Calculated properties

| Formula | Symmetry | Theory | Formation energy relative to the convex hull [meV/atom] | E_coh [eV atom⁻¹] | Total DOS at the Fermi energy [per eV per atom] | Unrenormalized Sommerfeld coefficient γ0 [mJ/(mol K²)] | Mass density [g cm⁻³] | Formation energy with SOC [eV atom⁻¹] |
|---|---|---|---|---|---|---|---|---|
| MgO6Ra2Re | No. 225 | r2SCAN | 0.0 | 5.53 | 0.37 | 8.7 | 9.09 | -2.603 |